Calculated properties

We ran r2SCAN on Pd4Ti2HfSb4(101) (I-42m) (Sb termination above Pd, from the bulk band edges) and found that its surface ionization energy is 4.93 eV. We ran HSE06 on V2Ca4O9(10-10) (P-3c1) (2 Ca termination above O, from the bulk band edges) and found that its surface ionization energy is 4.40 eV. We ran HSE06 on WYN3(010) (C2/m) (3.6 Å thick film) and found that its surface ionization energy is 5.70 eV. When Bi2GeTe4(0001) (R-3m) is calculated with r²SCAN+rVV10, the surface ionization energy is 5.40 eV. We ran r2SCAN on ordered Rb0.5Li0.5F(110) (C2/c) (Li termination above F, from the bulk band edges) and found that its surface ionization energy is 7.24 eV. We ran r²SCAN+rVV10 on HgAg2GeTe4(110) (I-4) (Te termination above AgHg, from the bulk band edges) and found that its surface ionization energy is 5.46 eV. We ran r2SCAN on ordered MgSe0.8S0.2(001) (Immm) (half a plane of MgSe termination above Se, from the bulk band edges) and found that its surface ionization energy is 5.35 eV.